Computed values

According to HSE06+SOC, conduction electrons in CdBe<sub>2</sub>Se<sub>3</sub> (space group Fdd2) has a thermoelectric power at 300 K and a carrier density of 1e+18 cm⁻³ of -319 uV/K, a thermoelectric power at 300 K and a carrier density of 1e+19 cm⁻³ of -155 uV/K and a thermoelectric power at 300 K and a carrier density of 1e+20 cm⁻³ of -66 uV/K.

According to r²SCAN+SOC, conduction electrons in ordered Ba<sub>0.8</sub>Sr<sub>0.2</sub>F<sub>2</sub> (space group I4/m) has a thermoelectric power at 300 K and a carrier density of 1e+18 cm⁻³ of -409 uV/K, a thermoelectric power at 300 K and a carrier density of 1e+19 cm⁻³ of -218 uV/K, a thermoelectric power at 300 K and a carrier density of 1e+20 cm⁻³ of -72 uV/K and a thermoelectric power at 300 K and a carrier density of 1e+21 cm⁻³ of -27 uV/K.

According to HSE06+SOC, p-type carriers in SrB<sub>4</sub>O<sub>6</sub>F<sub>2</sub> (space group P-1) (remark: The holes are so heavy that they may hop rather than move in bands, which the calculation assumes) has a thermoelectric power at 300 K and a carrier density of 1e+18 cm⁻³ of 813 uV/K, a thermoelectric power at 300 K and a carrier density of 1e+19 cm⁻³ of 615 uV/K, a thermoelectric power at 300 K and a carrier density of 1e+20 cm⁻³ of 416 uV/K and a thermoelectric power at 300 K and a carrier density of 1e+21 cm⁻³ of 216 uV/K.

At the HSE06+SOC level, holes in CsNaTiO3 (space group Cmcm) shows a thermoelectric power at 300 K and a carrier density of 1e+18 cm⁻³ of 719 uV/K, a thermoelectric power at 300 K and a carrier density of 1e+19 cm⁻³ of 521 uV/K, a thermoelectric power at 300 K and a carrier density of 1e+20 cm⁻³ of 323 uV/K and a thermoelectric power at 300 K and a carrier density of 1e+21 cm⁻³ of 123 uV/K.

At the r²SCAN+SOC level, conduction electrons in GaGeSe (space group R-3m) (remark: The undoped crystal's own electrons and holes change the coefficient by 10 μV/K or more up to 10¹⁸ per cm³ at 900 K, and the second set's often at heavier doping and lower temperature too. Those values hang on the gap, and on giving electrons and holes the same relaxation time. r2SCAN usually makes a gap too narrow. HSE06 gives these bands a gap of 0.98 eV) shows a thermoelectric power at 300 K and a carrier density of 1e+18 cm⁻³ of -211 uV/K, a thermoelectric power at 300 K and a carrier density of 1e+19 cm⁻³ of -72 uV/K and a thermoelectric power at 300 K and a carrier density of 1e+20 cm⁻³ of -73 uV/K.

At the r²SCAN+SOC level, p-type carriers in La<sub>3</sub>Ga<sub>3</sub>Al<sub>2</sub>SnO<sub>14</sub> (space group P321) shows a thermoelectric power at 300 K and a carrier density of 1e+18 cm⁻³ of 726 uV/K, a thermoelectric power at 300 K and a carrier density of 1e+19 cm⁻³ of 528 uV/K, a thermoelectric power at 300 K and a carrier density of 1e+20 cm⁻³ of 331 uV/K and a thermoelectric power at 300 K and a carrier density of 1e+21 cm⁻³ of 148 uV/K.

According to HSE06+SOC, p-type carriers in Li<sub>4</sub>(BH<sub>4</sub>)(NH<sub>2</sub>)<sub>3</sub> (space group I2<sub>1</sub>3) (remark: The holes are so heavy that they may hop rather than move in bands, which the calculation assumes) has a thermoelectric power at 300 K and a carrier density of 1e+18 cm⁻³ of 743 uV/K, a thermoelectric power at 300 K and a carrier density of 1e+19 cm⁻³ of 544 uV/K, a thermoelectric power at 300 K and a carrier density of 1e+20 cm⁻³ of 347 uV/K and a thermoelectric power at 300 K and a carrier density of 1e+21 cm⁻³ of 153 uV/K.

According to r²SCAN+SOC, conduction electrons in double perovskite Ca<sub>2</sub>AlTaO<sub>6</sub> has a thermoelectric power at 300 K and a carrier density of 1e+18 cm⁻³ of -587 uV/K, a thermoelectric power at 300 K and a carrier density of 1e+19 cm⁻³ of -391 uV/K, a thermoelectric power at 300 K and a carrier density of 1e+20 cm⁻³ of -212 uV/K and a thermoelectric power at 300 K and a carrier density of 1e+21 cm⁻³ of -89 uV/K.

At the HSE06+SOC level, p-type carriers in zirconium(IV) pyrophosphate (space group Pnnm) shows a thermoelectric power at 300 K and a carrier density of 1e+18 cm⁻³ of 643 uV/K, a thermoelectric power at 300 K and a carrier density of 1e+19 cm⁻³ of 446 uV/K, a thermoelectric power at 300 K and a carrier density of 1e+20 cm⁻³ of 255 uV/K and a thermoelectric power at 300 K and a carrier density of 1e+21 cm⁻³ of 106 uV/K.

According to r²SCAN+SOC, conduction electrons in magnesium aluminium oxide spinel has a thermoelectric power at 300 K and a carrier density of 1e+18 cm⁻³ of -374 uV/K, a thermoelectric power at 300 K and a carrier density of 1e+19 cm⁻³ of -186 uV/K and a thermoelectric power at 300 K and a carrier density of 1e+20 cm⁻³ of -55 uV/K.

At the HSE06+SOC level, p-type carriers in SrRh<sub>2</sub>(SeO<sub>3</sub>)<sub>4</sub> (space group P2/m) shows a thermoelectric power at 300 K and a carrier density of 1e+18 cm⁻³ of 687 uV/K, a thermoelectric power at 300 K and a carrier density of 1e+19 cm⁻³ of 489 uV/K, a thermoelectric power at 300 K and a carrier density of 1e+20 cm⁻³ of 293 uV/K and a thermoelectric power at 300 K and a carrier density of 1e+21 cm⁻³ of 107 uV/K.

At the HSE06+SOC level, holes in AgZn3GaS5 (space group P1) shows a thermoelectric power at 300 K and a carrier density of 1e+18 cm⁻³ of 565 uV/K, a thermoelectric power at 300 K and a carrier density of 1e+19 cm⁻³ of 369 uV/K, a thermoelectric power at 300 K and a carrier density of 1e+20 cm⁻³ of 192 uV/K and a thermoelectric power at 300 K and a carrier density of 1e+21 cm⁻³ of 70 uV/K.

According to r²SCAN+SOC, p-type carriers in kesterite copper zinc tin sulphide (remark: The undoped crystal's own electrons and holes change the coefficient by 10 μV/K or more up to 10¹⁸ per cm³ at 600 K and up to 10¹⁹ at 900 K, and the second set's often at heavier doping and lower temperature too. Those values, of which some even have their sign reversed, hang on the gap, and on giving electrons and holes the same relaxation time. r2SCAN usually makes a gap too narrow. HSE06 gives these bands a gap of 1.32 eV) has a thermoelectric power at 300 K and a carrier density of 1e+18 cm⁻³ of 556 uV/K, a thermoelectric power at 300 K and a carrier density of 1e+19 cm⁻³ of 364 uV/K, a thermoelectric power at 300 K and a carrier density of 1e+20 cm⁻³ of 201 uV/K and a thermoelectric power at 300 K and a carrier density of 1e+21 cm⁻³ of 76 uV/K.

According to HSE06+SOC, conduction electrons in ZnAl<sub>2</sub>Te<sub>3</sub>Se (space group P1) has a thermoelectric power at 300 K and a carrier density of 1e+18 cm⁻³ of -327 uV/K, a thermoelectric power at 300 K and a carrier density of 1e+19 cm⁻³ of -158 uV/K, a thermoelectric power at 300 K and a carrier density of 1e+20 cm⁻³ of -66 uV/K and a thermoelectric power at 300 K and a carrier density of 1e+21 cm⁻³ of -39 uV/K.

According to HSE06+SOC, p-type carriers in dipotassium dodecahydrododecaborate (space group Fm-3) (remark: The holes are so heavy that they may hop rather than move in bands, which the calculation assumes) has a thermoelectric power at 300 K and a carrier density of 1e+18 cm⁻³ of 862 uV/K, a thermoelectric power at 300 K and a carrier density of 1e+19 cm⁻³ of 664 uV/K, a thermoelectric power at 300 K and a carrier density of 1e+20 cm⁻³ of 465 uV/K and a thermoelectric power at 300 K and a carrier density of 1e+21 cm⁻³ of 266 uV/K.

According to r²SCAN+SOC, electrons in MoAl5 (space group P6322) (remark: The undoped crystal's own electrons and holes change the coefficient by 10 μV/K or more up to 10²¹ per cm³ at 300 K, up to 10²¹ at 600 K and up to 10²¹ at 900 K, and the second set's often at heavier doping and lower temperature too. Those values hang on the overlap, and on giving electrons and holes the same relaxation time. HSE06 gives these bands no gap) has a thermoelectric power at 300 K and a carrier density of 1e+18 cm⁻³ of 0 uV/K, a thermoelectric power at 300 K and a carrier density of 1e+19 cm⁻³ of 0 uV/K, a thermoelectric power at 300 K and a carrier density of 1e+20 cm⁻³ of 0 uV/K and a thermoelectric power at 300 K and a carrier density of 1e+21 cm⁻³ of 0 uV/K.

According to HSE06, p-type carriers in terbium orthovanadate (space group I4<sub>1</sub>/amd) has a thermoelectric power at 300 K and a carrier density of 1e+18 cm⁻³ of 723 uV/K, a thermoelectric power at 300 K and a carrier density of 1e+19 cm⁻³ of 525 uV/K, a thermoelectric power at 300 K and a carrier density of 1e+20 cm⁻³ of 329 uV/K and a thermoelectric power at 300 K and a carrier density of 1e+21 cm⁻³ of 153 uV/K.

According to HSE06+SOC, conduction electrons in normal spinel dimagnesium titanate (space group Fd-3m) (remark: The electrons are so heavy that they may hop rather than move in bands, which the calculation assumes) has a thermoelectric power at 300 K and a carrier density of 1e+18 cm⁻³ of -818 uV/K, a thermoelectric power at 300 K and a carrier density of 1e+19 cm⁻³ of -620 uV/K, a thermoelectric power at 300 K and a carrier density of 1e+20 cm⁻³ of -423 uV/K and a thermoelectric power at 300 K and a carrier density of 1e+21 cm⁻³ of -240 uV/K.

At the HSE06+SOC level, p-type carriers in CuTe<sub>2</sub>Br (space group P2<sub>1</sub>/c) shows a thermoelectric power at 300 K and a carrier density of 1e+18 cm⁻³ of 612 uV/K, a thermoelectric power at 300 K and a carrier density of 1e+19 cm⁻³ of 415 uV/K, a thermoelectric power at 300 K and a carrier density of 1e+20 cm⁻³ of 223 uV/K and a thermoelectric power at 300 K and a carrier density of 1e+21 cm⁻³ of 79 uV/K.

At the HSE06+SOC level, conduction electrons in ZnIn<sub>2</sub>SeS<sub>3</sub> (space group P2/m) shows a thermoelectric power at 300 K and a carrier density of 1e+18 cm⁻³ of -279 uV/K, a thermoelectric power at 300 K and a carrier density of 1e+19 cm⁻³ of -110 uV/K and a thermoelectric power at 300 K and a carrier density of 1e+20 cm⁻³ of -48 uV/K.

At the HSE06+SOC level, electrons in Ga2Te3 (space group Cc) shows a thermoelectric power at 300 K and a carrier density of 1e+18 cm⁻³ of -456 uV/K, a thermoelectric power at 300 K and a carrier density of 1e+19 cm⁻³ of -265 uV/K, a thermoelectric power at 300 K and a carrier density of 1e+20 cm⁻³ of -112 uV/K and a thermoelectric power at 300 K and a carrier density of 1e+21 cm⁻³ of -48 uV/K.

At the r²SCAN+SOC level, conduction electrons in K<sub>2</sub>Na<sub>4</sub>Be<sub>2</sub>O<sub>5</sub> (space group P4<sub>2</sub>/mnm) shows a thermoelectric power at 300 K and a carrier density of 1e+18 cm⁻³ of -390 uV/K, a thermoelectric power at 300 K and a carrier density of 1e+19 cm⁻³ of -200 uV/K and a thermoelectric power at 300 K and a carrier density of 1e+20 cm⁻³ of -62 uV/K.

At the r²SCAN+SOC level, conduction electrons in Ba<sub>4</sub>AgAuO<sub>6</sub> (space group Cmcm) shows a thermoelectric power at 300 K and a carrier density of 1e+18 cm⁻³ of -628 uV/K, a thermoelectric power at 300 K and a carrier density of 1e+19 cm⁻³ of -430 uV/K, a thermoelectric power at 300 K and a carrier density of 1e+20 cm⁻³ of -241 uV/K and a thermoelectric power at 300 K and a carrier density of 1e+21 cm⁻³ of -90 uV/K.

According to HSE06+SOC, p-type carriers in MgGaAlTeSe<sub>3</sub> (space group P1) has a thermoelectric power at 300 K and a carrier density of 1e+18 cm⁻³ of 571 uV/K, a thermoelectric power at 300 K and a carrier density of 1e+19 cm⁻³ of 377 uV/K, a thermoelectric power at 300 K and a carrier density of 1e+20 cm⁻³ of 210 uV/K and a thermoelectric power at 300 K and a carrier density of 1e+21 cm⁻³ of 87 uV/K.